- kyanite-type Al2GeO5: r²SCAN with HSE06 band edges p type limit above valence band 1.90 eV
- AlGa5Te6 [Cm, no. 8]: r²SCAN+D3(BJ) (remark: doubtful) mean electron mass 0.26 electron masses